First-principles data

C24H48N2O2 (P-1) / r2SCAN+rVV10 / single-crystal elastic constant C11 26.2 GPa / single-crystal elastic constant C12 4.5 GPa / single-crystal elastic constant C13 5.4 GPa / single-crystal elastic constant C22 29.5 GPa / single-crystal elastic constant C23 8.8 GPa / single-crystal elastic constant C33 20.7 GPa
magnesium manganese tin oxide (Mg2MnSnO6) (R3) / r2SCAN+U and HSE06 / single-crystal elastic constant C11 337 GPa / single-crystal elastic constant C12 125 GPa / single-crystal elastic constant C13 118 GPa / single-crystal elastic constant C33 308 GPa / single-crystal elastic constant C44 116 GPa / single-crystal elastic constant C14 -0.2 GPa
titanium tungsten oxide (Ti2WO6) (C2/m) / r2SCAN+U / single-crystal elastic constant C46 29.5 GPa
Y4PtSeS2 (P2/m) / DFT (r2SCAN) / single-crystal elastic constant C11 129 GPa / single-crystal elastic constant C12 43.2 GPa / single-crystal elastic constant C13 59.4 GPa / single-crystal elastic constant C22 144 GPa / single-crystal elastic constant C23 61.6 GPa / single-crystal elastic constant C33 120 GPa